Calculated properties

Within DFT (r2SCAN), a randomly substituted solid solution of Pt₀.₂₃₈Au₀.₇₆₂Al₂ in Fm3̄m, #225 is found to have a mixing energy per atom (ΔE_mix) of -7.0 meV per atom, a ΔH_mix/[x(1 − x)] of -0.115 eV per shared site, a theoretical density of 7.75 g/cm³ and an excess volume over the linear Vegard interpolation between end members of 0.2 %.
A randomly substituted solid solution of Ru₀.₃₇₅Zr₀.₆₂₅O₂ in Pbcn, #60 was studied in DFT (r2SCAN), where its mixing energy per atom (ΔE_mix) equals 106.6 meV per atom, its ΔH_mix/[x(1 − x)] equals 1.365 eV per shared site, its theoretical density equals 5.95 g/cm³ and its excess volume over the linear Vegard interpolation between end members equals 5.4 %.
A randomly substituted solid solution of MnGa₀.₇₅Al₀.₂₅ in P4/mmm, #123 was studied in DFT (r2SCAN), where its mixing energy per atom (ΔE_mix) equals -1.5 meV per atom, its ΔH_mix/[x(1 − x)] equals -0.016 eV per shared site, its spin magnetisation per atom equals 0.00 μ_B/atom, its theoretical density equals 6.73 g/cm³ and its excess volume over the linear Vegard interpolation between end members equals 0.0 %.
Within r2SCAN+U, a randomly substituted solid solution of Ti₀.₅V₀.₅O₂ in Pmma, #51 (remark: The cell didn't keep the structure that is given, since the atoms of one kind of site moved 0.16 Å together, so its values are those of a distorted form) is found to have a mixing energy per atom (ΔE_mix) of 11.4 meV per atom, a ΔH_mix/[x(1 − x)] of 0.137 eV per shared site, a spin magnetisation per atom of 0.17 μ_B/atom, a theoretical density of 4.43 g/cm³ and an excess volume over the linear Vegard interpolation between end members of 0.1 %.
A random alloy of Fe0.75Cd0.25Pt in P4/mmm was studied in DFT (r2SCAN), where its mixing energy per atom (ΔE_mix) equals 55.3 meV per atom, its ΔH_mix/[x(1 − x)] equals 0.589 eV per shared site, its spin magnetisation per atom equals 1.37 μ_B/atom, its theoretical density equals 14.91 g/cm³ and its excess volume over the linear Vegard interpolation between end members equals 0.8 %.
A random alloy of Hf1.25Y3.75Ge4 in Pnma was studied in DFT (r2SCAN) (remark: The cell didn't keep the structure that is given, since it was strained by 6%, so its values are those of a distorted form), where its mixing energy per atom (ΔE_mix) equals 40.0 meV per atom, its ΔH_mix/[x(1 − x)] equals 0.384 eV per shared site, its spin magnetisation per atom equals 0.00 μ_B/atom, its theoretical density equals 6.90 g/cm³ and its excess volume over the linear Vegard interpolation between end members equals 0.0 %.
Within DFT (r2SCAN), a randomly substituted solid solution of PtFe₂.₂₅Cu₀.₇₅ in Pm3̄m, #221 is found to have a mixing energy per atom (ΔE_mix) of 9.6 meV per atom, a ΔH_mix/[x(1 − x)] of 0.068 eV per shared site, a spin magnetisation per atom of 1.80 μ_B/atom, a theoretical density of 11.77 g/cm³ and an excess volume over the linear Vegard interpolation between end members of 0.2 %.
A random alloy of IrAs0.75P2.25 in Im-3 was studied in DFT (r2SCAN), where its mixing energy per atom (ΔE_mix) equals 24.3 meV per atom, its ΔH_mix/[x(1 − x)] equals 0.173 eV per shared site, its theoretical density equals 7.77 g/cm³ and its excess volume over the linear Vegard interpolation between end members equals 0.1 %.
Within DFT (r2SCAN), a randomly substituted solid solution of Co₀.₅Fe₀.₅Sn₂ in I4/mcm, #140 is found to have a mixing energy per atom (ΔE_mix) of 13.6 meV per atom, a ΔH_mix/[x(1 − x)] of 0.163 eV per shared site, a theoretical density of 8.69 g/cm³ and an excess volume over the linear Vegard interpolation between end members of 0.5 %.
Within DFT (r2SCAN), a randomly substituted solid solution of Co₀.₇₆₇Ni₀.₂₃₃Al in Pm3̄m, #221 is found to have a mixing energy per atom (ΔE_mix) of 9.2 meV per atom, a ΔH_mix/[x(1 − x)] of 0.103 eV per shared site, a theoretical density of 6.19 g/cm³ and an excess volume over the linear Vegard interpolation between end members of 0.4 %.
Within DFT (r2SCAN), a random alloy of Cu2HgSiSeS3 in Pmn21 is found to have a mixing energy per atom (ΔE_mix) of 5.2 meV per atom, a ΔH_mix/[x(1 − x)] of 0.055 eV per shared site, a theoretical density of 5.51 g/cm³ and an excess volume over the linear Vegard interpolation between end members of 0.0 %.
A randomly substituted solid solution of Cu₂CdGeTe₀.₄Se₃.₆ in I4̄2m, #121 was studied in r2SCAN+rVV10, where its mixing energy per atom (ΔE_mix) equals 5.7 meV per atom, its ΔH_mix/[x(1 − x)] equals 0.126 eV per shared site, its theoretical density equals 5.78 g/cm³ and its excess volume over the linear Vegard interpolation between end members equals 0.0 %.
A randomly substituted solid solution of Dy₀.₂₅Gd₀.₇₅VO₃ in Pnma, #62 was studied in r2SCAN+U, where its mixing energy per atom (ΔE_mix) equals -1.1 meV per atom, its ΔH_mix/[x(1 − x)] equals -0.030 eV per shared site, its net spin magnetic moment excluding Dy 4f moments equals 0.65 μ_B/atom, its theoretical density equals 7.49 g/cm³ and its excess volume over the linear Vegard interpolation between end members equals -0.2 %.
A random alloy of Ga0.75V0.25N in P63mc was studied in DFT (r2SCAN), where its mixing energy per atom (ΔE_mix) equals 125.4 meV per atom, its ΔH_mix/[x(1 − x)] equals 1.337 eV per shared site, its theoretical density equals 5.67 g/cm³ and its excess volume over the linear Vegard interpolation between end members equals 4.1 %.
A random alloy of Ni0.25Mg0.75WO4 in P2/c was studied in r2SCAN+U, where its mixing energy per atom (ΔE_mix) equals 0.5 meV per atom, its ΔH_mix/[x(1 − x)] equals 0.015 eV per shared site, its spin magnetisation per atom equals 0.00 μ_B/atom, its theoretical density equals 7.14 g/cm³ and its excess volume over the linear Vegard interpolation between end members equals 0.0 %.
A random alloy of AgGaS0.208Se1.792 in I-42d was studied in DFT (r2SCAN), where its mixing energy per atom (ΔE_mix) equals 1.9 meV per atom, its ΔH_mix/[x(1 − x)] equals 0.040 eV per shared site, its theoretical density equals 5.52 g/cm³ and its excess volume over the linear Vegard interpolation between end members equals -0.1 %.
A random alloy of SrMo0.75Fe0.25O3 in P4/mmm was studied in r2SCAN+U, where its mixing energy per atom (ΔE_mix) equals -77.5 meV per atom, its ΔH_mix/[x(1 − x)] equals -2.067 eV per shared site, its theoretical density equals 5.84 g/cm³ and its excess volume over the linear Vegard interpolation between end members equals 0.8 %.
A randomly substituted solid solution of CuIn₀.₇₅Al₀.₂₅Se₂ in I4̄2d, #122 was studied in DFT (r2SCAN), where its mixing energy per atom (ΔE_mix) equals 4.7 meV per atom, its ΔH_mix/[x(1 − x)] equals 0.101 eV per shared site, its theoretical density equals 5.48 g/cm³ and its excess volume over the linear Vegard interpolation between end members equals 0.0 %.
Within DFT (r2SCAN), a randomly substituted solid solution of Ba₃Ta₃.₇₅Nb₁.₂₅O₁₅ in P4/mbm, #127 is found to have a mixing energy per atom (ΔE_mix) of -2.2 meV per atom, a ΔH_mix/[x(1 − x)] of -0.054 eV per shared site, a theoretical density of 7.55 g/cm³ and an excess volume over the linear Vegard interpolation between end members of 0.0 %.
A randomly substituted solid solution of Ru₀.₃₅Mo₀.₆₅S₂ in R3m, #160 was studied in r2SCAN+rVV10, where its mixing energy per atom (ΔE_mix) equals 5.4 meV per atom, its ΔH_mix/[x(1 − x)] equals 0.071 eV per shared site, its spin magnetisation per atom equals 0.03 μ_B/atom, its theoretical density equals 4.95 g/cm³ and its excess volume over the linear Vegard interpolation between end members equals 1.3 %.
A randomly substituted solid solution of MgMo₀.₉W₀.₁O₄ in P2/c, #13 was studied in DFT (r2SCAN), where its mixing energy per atom (ΔE_mix) equals -0.1 meV per atom, its ΔH_mix/[x(1 − x)] equals -0.004 eV per shared site, its theoretical density equals 4.91 g/cm³ and its excess volume over the linear Vegard interpolation between end members equals 0.0 %.
Within DFT (r2SCAN), a randomly substituted solid solution of Bi₀.₃₇₅Sc₀.₆₂₅VO₄ in I4₁/amd, #141 is found to have a mixing energy per atom (ΔE_mix) of 20.2 meV per atom, a ΔH_mix/[x(1 − x)] of 0.518 eV per shared site, a theoretical density of 4.83 g/cm³ and an excess volume over the linear Vegard interpolation between end members of 0.2 %.
A randomly substituted solid solution of Lu₁.₂₅Y₀.₇₅O₃ in Ia3̄, #206 was studied in DFT (r2SCAN), where its mixing energy per atom (ΔE_mix) equals 2.7 meV per atom, its ΔH_mix/[x(1 − x)] equals 0.029 eV per shared site, its theoretical density equals 7.76 g/cm³ and its excess volume over the linear Vegard interpolation between end members equals 0.0 %.
A randomly substituted solid solution of CaAl₂Ga₂O₇ in C2/c, #15 was studied in DFT (r2SCAN), where its mixing energy per atom (ΔE_mix) equals 3.1 meV per atom, its ΔH_mix/[x(1 − x)] equals 0.037 eV per shared site, its theoretical density equals 3.69 g/cm³ and its excess volume over the linear Vegard interpolation between end members equals 0.0 %.